Calculated properties

## YScPt4In2 [P-6m2]
r2SCAN results
hull distance: 22 meV atom⁻¹
cohesive energy of the solid: 5.49 eV atom⁻¹
Fermi-level density of states: 0.56 per eV per atom
unrenormalized Sommerfeld coefficient γ_0: 10.48 mJ/(mol K²)
theoretical density: 12.22 g/cm^3
ΔE_f with SOC: -0.999 eV atom⁻¹

## NbSe2 [R3m]
PBEsol+DMFT results
Sommerfeld parameter γ: 5.919 mJ/(mol K²)
experimental value: NbSe2 (P63/mmc): Sommerfeld coefficient 20.49 mJ/(mol K²)

## VP [I41md]
r2SCAN results
hull distance: 28 meV atom⁻¹
cohesive energy of the solid: 4.92 eV atom⁻¹
Fermi-level density of states: 0.13 per eV per atom
unrenormalized Sommerfeld coefficient γ_0: 0.60 mJ/(mol K²)
theoretical density: 5.16 g/cm^3
experimental value: VP (P63/mmc): density 5 g/cm³ (X-ray)

## Ti2CuSb3 [No. 115]
PBEsol+DMFT results
Sommerfeld parameter γ: 15.234 mJ/(mol K²)

## MgNi9Ge2 [P4/mmm]
r2SCAN results
hull distance: 39 meV atom⁻¹
cohesive energy of the solid: 4.45 eV atom⁻¹
Fermi-level density of states: 0.64 per eV per atom
unrenormalized Sommerfeld coefficient γ_0: 18.0 mJ/(mol K²)
theoretical density: 8.58 g/cm^3

## Tc2ReN [No. 187]
r2SCAN results
hull distance: 0.0 meV atom⁻¹
cohesive energy of the solid: 6.44 eV atom⁻¹
Fermi-level density of states: 0.44 per eV per atom
unrenormalized Sommerfeld coefficient γ_0: 4.16 mJ/(mol K²)
theoretical density: 13.7 g/cm^3
ΔE_f with SOC: -0.216 eV atom⁻¹

## TaCuRhZn [I-4m2]
PBEsol+DMFT results
Sommerfeld parameter γ: 12.196 mJ/(mol K²)

## Au7Mg3 [No. 12]
r2SCAN results
hull distance: 13 meV atom⁻¹
cohesive energy of the solid: 3.35 eV atom⁻¹
Fermi-level density of states: 0.27 per eV per atom
unrenormalized Sommerfeld coefficient γ_0: 6.3 mJ/(mol K²)
theoretical density: 13.9 g/cm^3
ΔE_f with SOC: -0.445 eV atom⁻¹